| formula | space group | method | volume of the unit cell (12 atoms) [Å³] |
|---|---|---|---|
| In<sub>4</sub>Al<sub>2</sub>NAs<sub>5</sub> | Pm | HISS | 283.0 |